First-principles data

Ba$_{4}$Cu$_{6}$F$_{19}$ in I23, #197 was studied in r2SCAN, where its cell volume V (Z = 2) equals 832.9 Å³ and its volume per atom equals 14.36 Å³. Li$_{2}$BaSrBi$_{2}$ in C2/m, #12 was studied in MS-PBEl, where its unit-cell volume equals 383.2 Å³ and its number of atoms in the cell equals 12. Within r2SCAN+D3(BJ), ZrSSe in C2/m is found to have a cell volume V (12 atoms) of 290.3 Å³ and a volume per atom of 24.19 Å³. Within r2SCAN+rVV10, BaCaZnP2 in Cmc21 is found to have a unit cell volume of 490.0 Å³ and a number of formula units Z of 4. YNiGa in Pnma was studied in r2SCAN+rVV10, where its unit cell volume (12 atoms) equals 211.3 Å³. AlPO$_{4}$ in I-4, #82 was studied in r2SCAN, where its unit cell volume (Z = 2) equals 184.5 Å³. Ni$_{6}$ZnGa$_{8}$ in R-3, #148 was studied in r2SCAN, where its unit cell volume (hexagonal axes, Z = 3) equals 610.2 Å³. Within r2SCAN, Sc$_{4}$BiSe$_{3}$ in Fmmm, #69 is found to have a volume of the unit cell (Z = 4) of 710.4 Å³. Sc$_{2}$CuGa$_{3}$ in P3m1, #156 was studied in N12, where its unit cell volume (Z = 1) equals 100.1 Å³ and its volume per atom equals 16.69 Å³. Al$_{3}$InSe$_{4}$ in P1, #1 was studied in rVV10, where its volume of the unit cell equals 215.0 Å³ and its number of formula units Z equals 1. SrZn$_{2}$O$_{3}$ in Pmn2$_{1}$, #31 was studied in r2SCAN, where its unit cell volume equals 165.8 Å³ and its number of atoms in the cell equals 12. Within r2SCAN, TaGe in Cmcm, #63 is found to have a volume of the conventional unit cell of 133.8 Å³, a number of atoms in the cell of 8 and a volume per atom of 16.72 Å³. Rh$_{6}$PdPt in Cmmm, #65 was studied in HSE03, where its unit-cell volume equals 222.1 Å³ and its number of formula units Z equals 2. Within LDA, zircon ScVO$_{4}$ is found to have a volume of the conventional unit cell of 269.7 Å³, a number of formula units Z of 4 and a volume per atom of 11.24 Å³. HfZr$_{3}$Se$_{8}$ in I-42m, #121 was studied in SevenNet-0 (machine-learned potential), where its unit-cell volume equals 570.6 Å³ and its number of formula units Z equals 2. PbTi$_{2}$O$_{6}$ in C2/m, #12 was studied in r2SCAN+rVV10, where its cell volume V equals 215.1 Å³, its number of atoms in the cell equals 18 and its volume per atom equals 11.95 Å³. Within Stillinger-Weber (force field), Cd$_{5}$Hg$_{2}$Se$_{7}$ in R3m, #160 is found to have a volume of the conventional unit cell (hexagonal axes, 42 atoms) of 1168 Å³. Within PBEsol, Ti$_{2}$GaO in R3m, #160 is found to have a unit cell volume (hexagonal axes) of 150.2 Å³, a number of atoms in the cell of 12 and a volume per atom of 12.52 Å³. Within PET-OMat-S+D3(BJ) (machine-learned potential), Ag$_{3}$CuTl$_{4}$Te$_{8}$ in P-4, #81 is found to have a cell volume V (16 atoms) of 538.8 Å³. BaLuO6I in P312 was studied in r2SCAN+D4, where its conventional cell volume equals 147.4 Å³ and its number of formula units Z equals 1. Within PBEsol, Ni$_{2}$BC in Pm, #6 is found to have a cell volume V of 31.46 Å³, a number of formula units Z of 1 and a volume per atom of 7.865 Å³. Within LDA+U, CrMoO$_{6}$ in Pm, #6 (remark: doubtful: it relaxed to a cell whose proportions differ from the given one's by over 8%) is found to have a unit cell volume of 108.2 Å³ and a number of atoms in the cell of 8. Within PBE+U, Ba$_{3}$LaFeO$_{6}$ in R-3c, #167 is found to have a cell volume (hexagonal axes) of 1138 Å³ and a number of atoms in the cell of 66. Within PET-MAD-S 1.6 (machine-learned potential), HfTaPtZn in P4mm, #99 is found to have a volume of the unit cell of 68.22 Å³, a number of atoms in the cell of 4 and a volume per atom of 17.06 Å³. Within r2SCAN+U+rVV10, CsCoWCl$_{6}$ in P-6m2, #187 is found to have a volume of the unit cell (Z = 2) of 536.4 Å³ and a volume per atom of 29.80 Å³. Within r2SCAN, Ce$_{5}$Zr$_{3}$O$_{16}$ in C222, #21 is found to have a cell volume of 613.0 Å³, a number of formula units Z of 2 and a volume per atom of 12.77 Å³. PbMgSeTe in P3m1 was studied in r2SCAN, where its cell volume V (Z = 1) equals 146.9 Å³. Au5Ga2 in C2/c was studied in r2SCAN, where its conventional cell volume equals 507.1 Å³ and its number of atoms in the cell equals 28. ScAgZn$_{2}$ in Fm-3m, #225 was studied in rSCAN, where its unit cell volume (16 atoms) equals 262.0 Å³. ZrSnS$_{3}$ in Pnma, #62 was studied in r2SCAN+D4, where its cell volume equals 485.8 Å³ and its number of atoms in the cell equals 20. Nd$_{3}$Ga$_{3}$Ge$_{2}$O$_{10}$S$_{3}$ in P-62c, #190 was studied in AM05, where its volume of the conventional unit cell (42 atoms) equals 640.1 Å³. Within PBEsol, WSi in P2$_{1}$3, #198 is found to have a conventional cell volume (8 atoms) of 114.0 Å³.